Within r²SCAN, Al$_{2}$CTe [I-42d] is found to have a V$_{zz}$(Al) of -6.86 ×10²¹ V/m², an EFG asymmetry (Al) of 0.37, an absolute value of eQV_zz/h at the aluminum nucleus of 24.3 MHz, a highest Al NQR frequency of 7.11 MHz, a V$_{zz}$(C) of 0.48 ×10²¹ V/m² and an EFG asymmetry (C) of 0.00.

Fr$_{2}$LiLaI$_{6}$ [Fm-3m] was studied in r²SCAN+rVV10, where its V$_{zz}$(Fr) equals 0.00 ×10²¹ V/m², its V$_{zz}$(Li) equals 0.00 ×10²¹ V/m², its V$_{zz}$(La) equals 0.00 ×10²¹ V/m², its V$_{zz}$(I) equals 10.3 ×10²¹ V/m², its EFG asymmetry (I) equals 0.00 and its absolute value of eQV_zz/h at the iodine nucleus equals 172 MHz.

Mg$_{2}$NiSn [P6$_{3}$/mmc] was studied in r²SCAN, where its V$_{zz}$(Mg) equals -0.40 ×10²¹ V/m², its EFG asymmetry (Mg) equals 0.00, its absolute value of eQV_zz/h at the magnesium nucleus equals 1.91 MHz, its highest Mg NQR frequency equals 0.572 MHz, its V$_{zz}$(Ni) equals 2.13 ×10²¹ V/m² and its EFG asymmetry (Ni) equals 0.00.

Y2TiPt4Ga3 [P-4m2] was studied in r²SCAN, where its V$_{zz}$(Y) equals 3.86 ×10²¹ V/m², its EFG asymmetry (Y) equals 0.62, its V$_{zz}$(Ti) equals 0.31 ×10²¹ V/m², its EFG asymmetry (Ti) equals 0.00, its absolute value of eQV_zz/h at the titanium nucleus equals 1.86 MHz and its highest Ti NQR frequency equals 0.398 MHz.